## Cd3Mg2Se5 (Imm2)
SevenNet-0+D3(BJ) (machine-learned potential) results
cell volume V: 551.6 Å³
number of formula units Z: 2
volume per atom: 27.58 Å³

## TiRh7 (Fm-3m)
PBE results
unit-cell volume (Z = 4): 452.5 Å³

## Ba2SrO3 (P-3m1)
rigid-ion Morse (force field) results
cell volume (6 atoms): 116.7 Å³
volume per atom: 19.45 Å³

## RuIr3 (I4/mmm)
r2SCAN+D3(BJ)-ATM results
volume of the unit cell: 111.6 Å³
number of atoms in the cell: 8